Simulation summary

* Fr2NaNpCl6 (Fm-3m): r2SCAN+U cell volume V (Z = 4) 1330 Å³, volume per atom 33.26 Å³
* Tm2ZnS4 (Pnma): HSE06+D3 cell volume V (28 atoms) 624.4 Å³
* MnAs (manganese arsenide) (P63/mmc): PET-OMat-S (machine-learned potential) cell volume V 63.28 Å³, number of atoms in the cell 4, volume per atom 15.82 Å³
* Cs2TiF2Br2Cl2 (Fmmm): DFT-r2SCAN cell volume V (36 atoms) 1098 Å³